Compound & Space group & Method & Remark & Result \\
\hline
BaCaTe4 & P4/nbm & r2SCAN + spin-orbit coupling & The undoped crystal's own electrons and holes change the coefficient by 10 μV/K or more up to 10¹⁹ per cm³ at 600 K and up to 10¹⁹ at 900 K, and the second set's often at heavier doping and lower temperature too. Those values, of which some even have their sign reversed, hang on the gap, and on giving electrons and holes the same relaxation time. r2SCAN usually makes a gap too narrow. HSE06 gives these bands a gap of 0.80 eV & undoped electrical conductivity over relaxation time at 300 K 0.00049 ×10¹⁸ per Ω m s; undoped electrical conductivity over relaxation time at 600 K 0.13 ×10¹⁸ per Ω m s; undoped electrical conductivity over relaxation time at 900 K 1.0 ×10¹⁸ per Ω m s \\
SrGaAs & Pnma, #62 & r2SCAN + spin-orbit coupling & The undoped crystal's own electrons and holes change the coefficient by 10 μV/K or more up to 10²⁰ per cm³ at 300 K, up to 10²⁰ at 600 K and up to 10²⁰ at 900 K, and the second set's often at heavier doping and lower temperature too. Those values hang on the overlap, and on giving electrons and holes the same relaxation time. r2SCAN can close a real gap. HSE06 gives these bands no gap & undoped electrical conductivity over relaxation time at 300 K 15 ×10¹⁸ per Ω m s; undoped electrical conductivity over relaxation time at 600 K 21 ×10¹⁸ per Ω m s; undoped electrical conductivity over relaxation time at 900 K 28 ×10¹⁸ per Ω m s \\
kesterite-type CZGeSe & - & HSE06 + spin-orbit coupling & - & undoped electrical conductivity over relaxation time at 600 K 0.00021 ×10¹⁸ per Ω m s; undoped electrical conductivity over relaxation time at 900 K 0.011 ×10¹⁸ per Ω m s \\
La$_3$SbN$_2$ & Pmmn, #59 & HSE06 + spin-orbit coupling & - & c-axis electrical conductivity per relaxation time σ/τ of the undoped material at 300 K 0.014 ×10¹⁸ per Ω m s; c-axis electrical conductivity per relaxation time σ/τ of the undoped material at 600 K 0.39 ×10¹⁸ per Ω m s; c-axis electrical conductivity per relaxation time σ/τ of the undoped material at 900 K 1.5 ×10¹⁸ per Ω m s \\
BiIn3S4 & Cc & r2SCAN + spin-orbit coupling & The undoped crystal's own electrons and holes change the coefficient by 10 μV/K or more up to 10¹⁸ per cm³ at 600 K and up to 10¹⁹ at 900 K, and the second set's often at heavier doping and lower temperature too. Those values, of which some even have their sign reversed, hang on the gap, and on giving electrons and holes the same relaxation time. r2SCAN usually makes a gap too narrow. HSE06 gives these bands a gap of 1.05 eV & undoped electrical conductivity over relaxation time at 600 K 0.0027 ×10¹⁸ per Ω m s; undoped electrical conductivity over relaxation time at 900 K 0.063 ×10¹⁸ per Ω m s \\
ZrSeS & P3m1, #156 & r2SCAN + spin-orbit coupling & The undoped crystal's own electrons and holes change the coefficient by 10 μV/K or more up to 10¹⁹ per cm³ at 900 K, and the second set's often at heavier doping and lower temperature too. Those values hang on the gap, and on giving electrons and holes the same relaxation time. r2SCAN usually makes a gap too narrow. HSE06 gives these bands a gap of 1.19 eV & intrinsic σ/τ along the a axis at 600 K 0.0050 ×10¹⁸ per Ω m s; intrinsic σ/τ along the a axis at 900 K 0.14 ×10¹⁸ per Ω m s; c-axis electrical conductivity per relaxation time σ/τ of the undoped material at 600 K 0.0022 ×10¹⁸ per Ω m s; c-axis electrical conductivity per relaxation time σ/τ of the undoped material at 900 K 0.059 ×10¹⁸ per Ω m s \\
AuSn2As3 & Cc & HSE06 + spin-orbit coupling & - & undoped electrical conductivity over relaxation time at 300 K 8.7 ×10¹⁸ per Ω m s; undoped electrical conductivity over relaxation time at 600 K 14 ×10¹⁸ per Ω m s; undoped electrical conductivity over relaxation time at 900 K 20 ×10¹⁸ per Ω m s \\
Cu$_2$CdO$_4$ & I4$_1$/a, #88 & HSE06 + spin-orbit coupling & - & intrinsic σ/τ along the a axis at 900 K 0.00020 ×10¹⁸ per Ω m s; c-axis electrical conductivity per relaxation time σ/τ of the undoped material at 900 K 0.00013 ×10¹⁸ per Ω m s \\
In$_5$SnSb$_3$Te & P1, #1 & HSE06 + spin-orbit coupling & - & undoped electrical conductivity over relaxation time at 300 K 0.086 ×10¹⁸ per Ω m s; undoped electrical conductivity over relaxation time at 600 K 0.56 ×10¹⁸ per Ω m s; undoped electrical conductivity over relaxation time at 900 K 1.2 ×10¹⁸ per Ω m s \\
CdO & Pm-3m & r2SCAN + spin-orbit coupling & The undoped crystal's own electrons and holes change the coefficient by 10 μV/K or more up to 10²¹ per cm³ at 300 K, up to 10²¹ at 600 K and up to 10²¹ at 900 K, and the second set's often at heavier doping and lower temperature too. Those values hang on the overlap, and on giving electrons and holes the same relaxation time. r2SCAN can close a real gap. HSE06 gives these bands no gap & undoped electrical conductivity over relaxation time at 300 K 25 ×10¹⁸ per Ω m s; undoped electrical conductivity over relaxation time at 600 K 29 ×10¹⁸ per Ω m s; undoped electrical conductivity over relaxation time at 900 K 34 ×10¹⁸ per Ω m s \\
In$_2$SnTe$_4$ & I$\bar{4}$, #82 & HSE06 + spin-orbit coupling & - & undoped electrical conductivity over relaxation time at 600 K 0.012 ×10¹⁸ per Ω m s; undoped electrical conductivity over relaxation time at 900 K 0.17 ×10¹⁸ per Ω m s \\
MoSeS (molybdenum sulfoselenide) & P$\bar{3}$m1, #164 & r2SCAN + spin-orbit coupling & The undoped crystal's own electrons and holes change the coefficient by 10 μV/K or more up to 10¹⁹ per cm³ at 900 K, and the second set's often at heavier doping and lower temperature too. Those values hang on the gap, and on giving electrons and holes the same relaxation time. r2SCAN usually makes a gap too narrow. HSE06 gives these bands a gap of 1.26 eV & intrinsic σ/τ along the a axis at 600 K 0.0031 ×10¹⁸ per Ω m s; intrinsic σ/τ along the a axis at 900 K 0.086 ×10¹⁸ per Ω m s; c-axis electrical conductivity per relaxation time σ/τ of the undoped material at 600 K 0.0015 ×10¹⁸ per Ω m s; c-axis electrical conductivity per relaxation time σ/τ of the undoped material at 900 K 0.033 ×10¹⁸ per Ω m s \\
full-Heusler YPd$_2$Bi & - & r2SCAN + spin-orbit coupling & The undoped crystal's own electrons and holes change the coefficient by 10 μV/K or more up to 10²¹ per cm³ at 300 K, up to 10²¹ at 600 K and up to 10²¹ at 900 K, and the second set's often at heavier doping and lower temperature too. Those values hang on the overlap, and on giving electrons and holes the same relaxation time. HSE06 gives these bands no gap & undoped electrical conductivity over relaxation time at 300 K 170 ×10¹⁸ per Ω m s; undoped electrical conductivity over relaxation time at 600 K 180 ×10¹⁸ per Ω m s; undoped electrical conductivity over relaxation time at 900 K 190 ×10¹⁸ per Ω m s \\
AgCu(BF$_4$)$_2$ & P$\bar{3}$m1, #164 & r2SCAN + spin-orbit coupling & The undoped crystal's own electrons and holes change the coefficient by 10 μV/K or more up to 10¹⁹ per cm³ at 600 K and up to 10²⁰ at 900 K, and the second set's often at heavier doping and lower temperature too. Those values, of which some even have their sign reversed, hang on the gap, and on giving electrons and holes the same relaxation time. r2SCAN usually makes a gap too narrow. HSE06 gives these bands a gap of 3.28 eV; The holes are so heavy that they may hop rather than move in bands, which the calculation assumes & intrinsic σ/τ along the a axis at 900 K 0.034 ×10¹⁸ per Ω m s; c-axis electrical conductivity per relaxation time σ/τ of the undoped material at 900 K 0.033 ×10¹⁸ per Ω m s \\
NbRhSi & Pnma, #62 & HSE06 + spin-orbit coupling & - & intrinsic σ/τ along the a axis at 300 K 55 ×10¹⁸ per Ω m s; intrinsic σ/τ along the a axis at 600 K 57 ×10¹⁸ per Ω m s; intrinsic σ/τ along the a axis at 900 K 60 ×10¹⁸ per Ω m s; conductivity-to-relaxation-time ratio (undoped, b direction, 300 K) 81 ×10¹⁸ per Ω m s; conductivity-to-relaxation-time ratio (undoped, b direction, 600 K) 84 ×10¹⁸ per Ω m s; conductivity-to-relaxation-time ratio (undoped, b direction, 900 K) 89 ×10¹⁸ per Ω m s \\
CuMgInTe$_3$ & Cm, #8 & r2SCAN + spin-orbit coupling & The undoped crystal's own electrons and holes change the coefficient by 10 μV/K or more up to 10¹⁸ per cm³ at 900 K, and the second set's often at heavier doping and lower temperature too. Those values hang on the gap, and on giving electrons and holes the same relaxation time. r2SCAN usually makes a gap too narrow. HSE06 gives these bands a gap of 1.24 eV & conductivity-to-relaxation-time ratio (undoped, most conductive direction, 600 K) 0.0027 ×10¹⁸ per Ω m s; conductivity-to-relaxation-time ratio (undoped, most conductive direction, 900 K) 0.073 ×10¹⁸ per Ω m s; intrinsic conductivity per relaxation time σ/τ at 600 K along the second most conductive axis 0.0018 ×10¹⁸ per Ω m s; intrinsic conductivity per relaxation time σ/τ at 900 K along the second most conductive axis 0.042 ×10¹⁸ per Ω m s; electrical conductivity divided by relaxation time (undoped, third-best conducting axis, 600 K) 0.0013 ×10¹⁸ per Ω m s; electrical conductivity divided by relaxation time (undoped, third-best conducting axis, 900 K) 0.029 ×10¹⁸ per Ω m s \\
RuAsP & Pmn2$_1$, #31 & r2SCAN + spin-orbit coupling & The undoped crystal's own electrons and holes change the coefficient by 10 μV/K or more up to 10¹⁸ per cm³ at 600 K and up to 10¹⁹ at 900 K, and the second set's often at heavier doping and lower temperature too. Those values hang on the gap, and on giving electrons and holes the same relaxation time. r2SCAN usually makes a gap too narrow. HSE06 gives these bands a gap of 0.98 eV & c-axis electrical conductivity per relaxation time σ/τ of the undoped material at 300 K 2.6e-05 ×10¹⁸ per Ω m s; c-axis electrical conductivity per relaxation time σ/τ of the undoped material at 600 K 0.026 ×10¹⁸ per Ω m s; c-axis electrical conductivity per relaxation time σ/τ of the undoped material at 900 K 0.37 ×10¹⁸ per Ω m s \\
1T-zirconium(IV) selenide & - & HSE06 + spin-orbit coupling & - & undoped electrical conductivity over relaxation time at 600 K 0.0041 ×10¹⁸ per Ω m s; undoped electrical conductivity over relaxation time at 900 K 0.11 ×10¹⁸ per Ω m s \\
1T-titanium(IV) selenide & - & r2SCAN + spin-orbit coupling & The undoped crystal's own electrons and holes change the coefficient by 10 μV/K or more up to 10²⁰ per cm³ at 300 K, up to 10²¹ at 600 K and up to 10²¹ at 900 K, and the second set's often at heavier doping and lower temperature too. Those values, of which some even have their sign reversed, hang on the overlap, and on giving electrons and holes the same relaxation time. r2SCAN can close a real gap. HSE06 gives these bands no gap & undoped electrical conductivity over relaxation time at 300 K 51 ×10¹⁸ per Ω m s; undoped electrical conductivity over relaxation time at 600 K 57 ×10¹⁸ per Ω m s; undoped electrical conductivity over relaxation time at 900 K 65 ×10¹⁸ per Ω m s \\
Ag2GeSiTe4 & Fmm2 & HSE06 + spin-orbit coupling & - & intrinsic σ/τ along the a axis at 300 K 0.00061 ×10¹⁸ per Ω m s; intrinsic σ/τ along the a axis at 600 K 0.098 ×10¹⁸ per Ω m s; intrinsic σ/τ along the a axis at 900 K 0.72 ×10¹⁸ per Ω m s; conductivity-to-relaxation-time ratio (undoped, b direction, 300 K) 0.00018 ×10¹⁸ per Ω m s; conductivity-to-relaxation-time ratio (undoped, b direction, 600 K) 0.029 ×10¹⁸ per Ω m s; conductivity-to-relaxation-time ratio (undoped, b direction, 900 K) 0.24 ×10¹⁸ per Ω m s \\
BiSe$_2$ (bismuth diselenide) & C2/m, #12 & HSE06 + spin-orbit coupling & - & conductivity-to-relaxation-time ratio (undoped, most conductive direction, 600 K) 0.00057 ×10¹⁸ per Ω m s; conductivity-to-relaxation-time ratio (undoped, most conductive direction, 900 K) 0.032 ×10¹⁸ per Ω m s; intrinsic conductivity per relaxation time σ/τ at 600 K along the second most conductive axis 0.00028 ×10¹⁸ per Ω m s; intrinsic conductivity per relaxation time σ/τ at 900 K along the second most conductive axis 0.015 ×10¹⁸ per Ω m s; electrical conductivity divided by relaxation time (undoped, third-best conducting axis, 600 K) 0.00022 ×10¹⁸ per Ω m s; electrical conductivity divided by relaxation time (undoped, third-best conducting axis, 900 K) 0.012 ×10¹⁸ per Ω m s \\
Ba$_2$SnSbAs & P2$_1$/m, #11 & HSE06 + spin-orbit coupling & - & undoped electrical conductivity over relaxation time at 300 K 0.0064 ×10¹⁸ per Ω m s; undoped electrical conductivity over relaxation time at 600 K 0.25 ×10¹⁸ per Ω m s; undoped electrical conductivity over relaxation time at 900 K 1.1 ×10¹⁸ per Ω m s \\
kesterite CZGeS & I$\bar{4}$, #82 & r2SCAN + spin-orbit coupling & The undoped crystal's own electrons and holes change the coefficient by 10 μV/K or more up to 10¹⁸ per cm³ at 900 K, and the second set's often at heavier doping and lower temperature too. Those values hang on the gap, and on giving electrons and holes the same relaxation time. r2SCAN usually makes a gap too narrow. HSE06 gives these bands a gap of 1.91 eV & intrinsic σ/τ along the a axis at 600 K 0.00028 ×10¹⁸ per Ω m s; intrinsic σ/τ along the a axis at 900 K 0.016 ×10¹⁸ per Ω m s; c-axis electrical conductivity per relaxation time σ/τ of the undoped material at 600 K 0.00027 ×10¹⁸ per Ω m s; c-axis electrical conductivity per relaxation time σ/τ of the undoped material at 900 K 0.014 ×10¹⁸ per Ω m s \\
AuS & C2/m & r2SCAN + spin-orbit coupling & The undoped crystal's own electrons and holes change the coefficient by 10 μV/K or more up to 10¹⁸ per cm³ at 600 K and up to 10¹⁹ at 900 K, and the second set's often at heavier doping and lower temperature too. Those values, of which some even have their sign reversed, hang on the gap, and on giving electrons and holes the same relaxation time. r2SCAN usually makes a gap too narrow. HSE06 gives these bands a gap of 1.00 eV & conductivity-to-relaxation-time ratio (undoped, most conductive direction, 300 K) 0.00011 ×10¹⁸ per Ω m s; conductivity-to-relaxation-time ratio (undoped, most conductive direction, 600 K) 0.071 ×10¹⁸ per Ω m s; conductivity-to-relaxation-time ratio (undoped, most conductive direction, 900 K) 0.77 ×10¹⁸ per Ω m s; intrinsic conductivity per relaxation time σ/τ at 300 K along the second most conductive axis 8.8e-05 ×10¹⁸ per Ω m s; intrinsic conductivity per relaxation time σ/τ at 600 K along the second most conductive axis 0.061 ×10¹⁸ per Ω m s; intrinsic conductivity per relaxation time σ/τ at 900 K along the second most conductive axis 0.70 ×10¹⁸ per Ω m s \\
Y$_2$GeTaN$_5$ & Cmc2$_1$, #36 & HSE06 + spin-orbit coupling & - & undoped electrical conductivity over relaxation time at 600 K 6.4e-05 ×10¹⁸ per Ω m s; undoped electrical conductivity over relaxation time at 900 K 0.0048 ×10¹⁸ per Ω m s \\
BaYCuTe$_3$ & Cmcm, #63 & HSE06 + spin-orbit coupling & - & intrinsic σ/τ along the a axis at 600 K 0.00073 ×10¹⁸ per Ω m s; intrinsic σ/τ along the a axis at 900 K 0.025 ×10¹⁸ per Ω m s; conductivity-to-relaxation-time ratio (undoped, b direction, 600 K) 0.00031 ×10¹⁸ per Ω m s; conductivity-to-relaxation-time ratio (undoped, b direction, 900 K) 0.011 ×10¹⁸ per Ω m s; c-axis electrical conductivity per relaxation time σ/τ of the undoped material at 600 K 0.00039 ×10¹⁸ per Ω m s; c-axis electrical conductivity per relaxation time σ/τ of the undoped material at 900 K 0.013 ×10¹⁸ per Ω m s \\
CaCu$_2$O$_2$ & I4$_1$/amd, #141 & r2SCAN + spin-orbit coupling & - & undoped electrical conductivity over relaxation time at 900 K 0.00033 ×10¹⁸ per Ω m s \\
Ag3InAl2Se6 & I-4 & r2SCAN + spin-orbit coupling & The undoped crystal's own electrons and holes change the coefficient by 10 μV/K or more up to 10¹⁸ per cm³ at 900 K, and the second set's often at heavier doping and lower temperature too. Those values hang on the gap, and on giving electrons and holes the same relaxation time. r2SCAN usually makes a gap too narrow. HSE06 gives these bands a gap of 1.75 eV & intrinsic σ/τ along the a axis at 900 K 0.0036 ×10¹⁸ per Ω m s; c-axis electrical conductivity per relaxation time σ/τ of the undoped material at 900 K 0.0037 ×10¹⁸ per Ω m s \\
C$_{10}$H$_8$AgClN$_2$ & C2/c, #15 & r2SCAN + spin-orbit coupling & - & undoped electrical conductivity over relaxation time at 900 K 0.00080 ×10¹⁸ per Ω m s \\
PdPS (palladium phosphide sulfide) & Pbcn, #60 & HSE06 + spin-orbit coupling & - & undoped electrical conductivity over relaxation time at 900 K 0.00034 ×10¹⁸ per Ω m s \\
KCuZrSe3 & Cmcm & HSE06 + spin-orbit coupling & - & undoped electrical conductivity over relaxation time at 600 K 0.00095 ×10¹⁸ per Ω m s; undoped electrical conductivity over relaxation time at 900 K 0.036 ×10¹⁸ per Ω m s \\
AuAlTe & C2/m, #12 & HSE06 + spin-orbit coupling & - & electrical conductivity divided by relaxation time (undoped, third-best conducting axis, 300 K) 33 ×10¹⁸ per Ω m s; electrical conductivity divided by relaxation time (undoped, third-best conducting axis, 600 K) 34 ×10¹⁸ per Ω m s; electrical conductivity divided by relaxation time (undoped, third-best conducting axis, 900 K) 37 ×10¹⁸ per Ω m s \\